| formula | space group | functional | remark | result |
|---|---|---|---|---|
| Ir$_{2}$Hg$_{5}$ | No. 12 | r²SCAN | - | conventional cell volume 312.6 Å³; number of formula units Z 2 |
| RbCa$_{2}$InI$_{6}$ | No. 11 | r2SCAN+rVV10 | - | volume of the conventional unit cell (20 atoms) 793.6 Å³ |
| CaMg$_{2}$As$_{2}$ | No. 164 | LDA | - | unit-cell volume (Z = 1) 112.3 Å³ |
| Ca$_{2}$CuAsO$_{4}$ | No. 123 | MACE-MPA-0 (machine-learned potential) | - | conventional cell volume 105.9 Å³; number of formula units Z 1 |
| LiBH$_{4}$ (lithium borohydride) | No. 121 | r²SCAN | - | unit cell volume (Z = 2) 91.44 Å³ |
| Pb$_{2}$Ge$_{3}$C | No. 8 | LDA | - | volume of the unit cell 267.0 Å³; number of formula units Z 2 |
| Zr$_{2}$Ni$_{3}$Pt$_{3}$ | No. 47 | r²SCAN | - | unit cell volume (8 atoms) 117.4 Å³ |
| OsTlO$_{3}$ | No. 148 | r²SCAN | - | conventional cell volume (hexagonal axes, Z = 6) 506.8 Å³; volume per atom 16.89 Å³ |
| Be5Co | F-43m | PBEsol | - | volume of the unit cell (Z = 4) 189.9 Å³; volume per atom 7.912 Å³ |
| LaKF4 | P4/mmm | r²SCAN | - | unit cell volume (Z = 1) 102.3 Å³ |
| MnZrO3 | R3c | PBE | not the ground state | unit-cell volume (hexagonal axes) 372.4 Å³; number of formula units Z 6; volume per atom 12.41 Å³ |
| 8H-zinc sulfide | - | PET-OMAD-S (machine-learned potential) | - | unit cell volume 307.5 Å³; number of formula units Z 8 |